crystal & space group & method & conventional cell volume [Å³] & number of atoms in the cell \\
\hline
SbIF2 & Pca21 & r2SCAN+D4 & 397.3 & 16 \\
HfPd$_{8}$ & #139 & GGA-PBEsol & 269.6 & 18 \\